Computed values

At the DFT-HSE06 level, TiAlTa2O8 (P2, no. 3) shows a maximum local spin moment of 0.837 μB.
According to DFT-r2SCAN, YSc2Ru3 (P4/mmm, no. 123) has a shear elastic modulus of 53.0 GPa, a Young modulus of 141 GPa, a Poisson's ratio of 0.33, a density ρ of 7.71 g/cm3, a bulk modulus of elasticity of 139 GPa and an AU of 0.62.
According to r2SCAN+rVV10, BaSnAsO (P63mc) has a DOS(EF) of 0.30 per eV per atom.
At the r2SCAN+rVV10 level, RhTe6Br3 (R-3c, no. 167) shows an E above hull of 0.0 meV atom⁻¹, an atomization energy per atom of 2.88 eV/atom, a density ρ of 5.96 g/cm3 and a spin-orbit-corrected formation energy per atom of -0.342 eV/atom.
At the DFT-r2SCAN level, Mg3Zr3N (Fd-3m, no. 227) shows a DOS(EF) of 0.68 per eV per atom.
At the DFT-r2SCAN level, NaLaBe2H8 (P-3, no. 147) shows a mh* (ab plane) of 1.2 m_e and a mh* along c of 7.9 m_e.
At the r2SCAN with HSE06 band edges level, Mg_In in CuPt-ordered In0.5Ga0.5P (R3m, no. 160) shows a charge-state transition level (0/-1) referenced to the VBM of 0.04 eV and a charge-state transition level (0/-1) under the CBM of 1.45 eV.
At the r2SCAN+rVV10 level, La6NiCl11 (C2/m, no. 12) shows an E above hull of 0.0 meV atom⁻¹, an atomization energy per atom of 4.89 eV/atom and a density ρ of 4.32 g/cm3.
At the DFT-r2SCAN level, electron self-trapping in AgSbF6 (Ia-3, no. 206) shows a stabilisation energy of the self-trapped state of 0.32 eV, a level depth from the CBM (E_CBM − E) of 1.78 eV and an energy cost of the lattice distortion of 1.46 eV.
At the DFT-HSE06 level, PbHgS2 (P3m1) shows a calculated lowest direct band-gap energy E_dir of 1.437 eV.
At the DFT-r2SCAN level, HfZrMoNi (F-43m, no. 216) shows a CIELAB lightness L* of 79, a color coordinate a* of 1, a yellowness (b*) of 5 and a chroma C* of 5.
At the DFT-r2SCAN level, La3Rh (Pnma, no. 62) shows a PDOS(EF) of lanthanum 5d orbitals per eV per atom of La of 0.98, a PDOS(EF) of lanthanum 4f orbitals per eV per atom of La of 0.090 and a PDOS(EF) of rhodium 4d orbitals per eV per atom of Rh of 0.24.
At the DFT-r2SCAN level, Ba3Pt3Zn2 (Cmcm) shows a CIELAB lightness L* of 71, a color coordinate a* of 0.00, a yellowness (b*) of 2 and a chroma C* of 2.
According to r2SCAN+rVV10 shifted to the HSE06 gap, RbLuFeS3 (P21/m, no. 11) has a long-wavelength refractive index of 2.31, an electronic part of the relative permittivity (εel) of 5.35, an optical constant n at 589 nm of 1.65, a birefringence in the long-wavelength limit of 0.564, a birefringence value (Δn) at λ = 589 nm of 2.602 and a direct absorption edge (α = 1 μm⁻¹) of 1.91 eV.
At the DFT-r2SCAN level, TlLaO (P4/nmm, no. 129) shows an imaginary part of the dielectric constant due to interband transitions at 0.5 eV of 24, an imaginary part of the dielectric constant due to interband transitions at 0.75 eV of 11, an imaginary part of the dielectric constant due to interband transitions at 1 eV of 3.7, an imaginary part of the dielectric constant due to interband transitions at 1.25 eV of 7.0, an imaginary part of the dielectric constant due to interband transitions at 1.5 eV of 20 and an imaginary part of the dielectric constant due to interband transitions at 2 eV of 16.
According to DFT-HSE06, HfFeGa5 (P4/mmm, no. 123) (under uniaxial strain of -2.4% in the [100] direction) (remark: without LO-TO splitting) has a highest-frequency Γ mode without LO–TO splitting of 325 cm^-1.